intermetallic TbNiZn (P-62m) by r2SCAN meta-GGA → plasma frequency 3.80 eV, rms Fermi velocity 3.71 ×10⁵ m/s, resistivity times mean free path 13.9 ×10⁻¹⁶ Ω m², lowest plasma frequency 3.22 eV, highest plasma frequency 4.75 eV, resistivity times mean free path along best axis 8.98 ×10⁻¹⁶ Ω m²